DFT results

At the r2SCAN+rVV10 level, monoclinic TiTl2CsBr8 (P2/m) shows a volume of the unit cell (Z = 1) of 382.7 Å³.
At the PBEsol level, tetragonal MnSr2TeO6 (I4/m) (remark: not the ground state) shows a unit-cell volume of 255.7 Å³, a number of formula units Z of 2 and a volume per atom of 12.79 Å³.
At the HSE06 level, monoclinic Pb3B2O6 (C2/m) shows a unit-cell volume (22 atoms) of 353.3 Å³ and a volume per atom of 16.06 Å³.
According to r2SCAN, Mn3Ni5 (Cmmm) has a unit cell volume (16 atoms) of 183.8 Å³ and a volume per atom of 11.49 Å³.
At the PET-OMAD-S (machine-learned potential) level, CsCl-type RhMg (Pm-3m) shows a unit-cell volume of 29.25 Å³ and a number of formula units Z of 1.
At the r2SCAN level, IrCo3 (Pm-3m) shows a unit cell volume (Z = 1) of 48.24 Å³ and a volume per atom of 12.06 Å³.
According to r2SCAN+rVV10, triclinic VSc2CoN4 (P-1) has a cell volume (48 atoms) of 525.6 Å³ and a volume per atom of 10.95 Å³.
According to HSE06, trigonal Cd6S3SeTe2 (P3m1) has a cell volume (Z = 1) of 349.6 Å³.
According to r2SCAN+rVV10, BiMoSbSe5 (P1) has a unit cell volume (80 atoms) of 2227 Å³.
At the r2SCAN level, orthorhombic Pt5Fe (Amm2) shows a volume of the unit cell of 179.8 Å³ and a number of atoms in the cell of 12.
At the LDA level, tetragonal NbSiC2 (P-4m2) shows a unit cell volume (Z = 1) of 47.97 Å³ and a volume per atom of 11.99 Å³.
At the MS2 level, BaMgInSn2 (I-4m2) shows a unit cell volume (10 atoms) of 296.6 Å³.
At the PET-OMat-S (machine-learned potential) level, tetragonal GaAu2Mg (P4/mmm) shows a unit-cell volume of 70.59 Å³ and a number of formula units Z of 1.
According to r2SCAN, tetragonal MnMgGe (P4/nmm) has a volume of the conventional unit cell of 105.2 Å³ and a number of formula units Z of 2.
According to r2SCAN, orthorhombic Mo2GeSi3 (Amm2) has a conventional cell volume of 165.3 Å³ and a number of atoms in the cell of 12.
According to r2SCAN, tetragonal Al3TaZr4 (I4/mcm) has a unit cell volume of 637.1 Å³ and a number of formula units Z of 4.
At the MACE-MPA-0 (machine-learned potential) level, monoclinic In5Te6 (C2/m) shows a unit cell volume of 700.4 Å³, a number of formula units Z of 2 and a volume per atom of 31.84 Å³.
At the PET-OMATPES (a learned potential that was trained on r2SCAN), at its own relaxed structure and not DFT's level, rock-salt NaF (Fm-3m) shows a unit-cell volume of 95.44 Å³ and a number of atoms in the cell of 8.
At the PET-OMat-S (machine-learned potential) level, monoclinic AuK2Rb2Br2Cl (P2/m) shows a volume of the conventional unit cell of 318.2 Å³, a number of atoms in the cell of 8 and a volume per atom of 39.77 Å³.
At the vdW-DF-cx level, Hf2SnS4Se2 (P-3m1) shows a unit cell volume (9 atoms) of 208.1 Å³.
At the MACE-MPA-0 (machine-learned potential) level, hexagonal GaY2Lu3N6 (P-6m2) shows a unit cell volume (12 atoms) of 188.1 Å³ and a volume per atom of 15.67 Å³.
According to PBEsol, orthorhombic Pd3W (Fmmm) has a volume of the conventional unit cell of 232.4 Å³, a number of atoms in the cell of 16 and a volume per atom of 14.53 Å³.
At the r2SCAN+rVV10 level, beta-BiCsS2 (P21/c) shows a cell volume of 532.2 Å³ and a number of formula units Z of 4.
According to r2SCAN, tetragonal Cs5HBr4 (I4/mmm) has a unit-cell volume of 938.3 Å³ and a number of atoms in the cell of 20.